- rocksalt europium(II) selenide: r2SCAN+rVV10, at 300 K with vibrations cell volume 227.6 Å³, number of formula units Z 4
- Zn5SeTe4 in R3m: DFT (r2SCAN) volume of the unit cell (hexagonal axes) 821.7 Å³, number of atoms in the cell 30, volume per atom 27.39 Å³
- Li2Al2SeTe3 in C2: DFT (r2SCAN) unit-cell volume (16 atoms) 451.8 Å³
- RuPtNi4Si6 in Pmm2: DFT (r2SCAN) unit cell volume (12 atoms) 146.5 Å³, volume per atom 12.21 Å³
- Mn15Co in Cmmm: DFT (r2SCAN) (remark: doubtful) unit-cell volume 432.2 Å³, number of formula units Z 2, volume per atom 13.50 Å³
- CrB-type niobium monoboride: PET-MAD-S 1.6 (machine-learned potential) cell volume (8 atoms) 91.81 Å³
- In3Ga4AlSe8 in P3m1: PET-OMat-S+D3(BJ) (machine-learned potential) volume of the unit cell (16 atoms) 419.5 Å³, volume per atom 26.22 Å³
- W3S2 in I4/mmm: vdW-DF2 cell volume V 183.5 Å³, number of atoms in the cell 10, volume per atom 18.35 Å³